Simulation summary

Crystal & Symmetry & Functional & Sommerfeld coefficient γ [mJ/(mol K²)] \\
\hline
CoCu2Al4 & R-3m, no. 166 & PBEsol+DMFT & 12.880 \\